{"formula": "CoRhP", "sg": "Pnma", "xc": "r²SCAN", "average Bader volume of Co [Å^3]": 9.3, "average Bader volume of Rh [Å^3]": 13.7, "average Bader volume of P [Å^3]": 11.9}
{"formula": "trigonal ordered Cs1.5Na0.5HgH4", "sg": "P-3m1", "xc": "r²SCAN", "average Bader volume of Cs [Å^3]": 39.5, "average Bader volume of Na [Å^3]": 10.9, "average Bader volume of Hg [Å^3]": 30.1, "average Bader volume of H [Å^3]": 13.4}
{"formula": "cubic Rb2NaRhF6", "sg": "Fm-3m", "xc": "r²SCAN", "average Bader volume of Rb [Å^3]": 23.5, "average Bader volume of Na [Å^3]": 7.6, "average Bader volume of Rh [Å^3]": 11.6, "average Bader volume of F [Å^3]": 14.2}
{"formula": "TaNb2S6", "sg": "C2/m", "xc": "r²SCAN+rVV10", "average Bader volume of Ta [Å^3]": 11.8, "average Bader volume of Nb [Å^3]": 12.3, "average Bader volume of S [Å^3]": 24.0}